Simulation summary

Zn2TeSe (space group I-42d), negative charge carriers (e⁻) by HSE06+SOC -> S (600 K, doping 1e+18 cm⁻³) -322 μV/K, S (600 K, doping 1e+19 cm⁻³) -144 μV/K, S (600 K, doping 1e+20 cm⁻³) -46 μV/K
OsTe2 (osmium ditelluride) (space group Pnnm), negative charge carriers (e⁻) by HSE06+SOC -> S (600 K, doping 1e+18 cm⁻³) -538 μV/K, S (600 K, doping 1e+19 cm⁻³) -342 μV/K, S (600 K, doping 1e+20 cm⁻³) -163 μV/K, S (600 K, doping 1e+21 cm⁻³) -80 μV/K